Simulation summary

Crystal & Space group & System & Theory & Result \\
\hline
AlAs4In3 & P-43m & XPS As 3d5/2 signal & HSE06 & binding energy from the valence band top 39.67 eV \\
2H-YCuO2 & P63/mmc & O 1s core level, reference: IrO2, in space group 136 & r2SCAN & binding energy from the valence band top 529.36 eV; binding energy shift -0.64 eV; initial state part of the shift -2.15 eV; screening part of the shift 1.52 eV \\
Al2InSb3 & Cc & XPS Sb 3d5/2 signal & HSE06 & binding energy from the valence band top 524.63 eV \\
tetragonal spinel Cu2GeO4 & - & XPS O 1s signal, reference: IrO2, in space group 136 & r2SCAN & binding energy from the valence band top 529.29 eV; binding energy shift -0.71 eV; initial state part of the shift -2.05 eV; screening part of the shift 1.34 eV \\
F5K3NpO2 & I41/a & XPS F 1s signal & HSE06 & binding energy from the valence band top 680.01 eV \\
fergusonite LuNbO4 & C2/c & XPS Nb 3d5/2 signal & HSE06 & binding energy from the valence band top 202.89 eV \\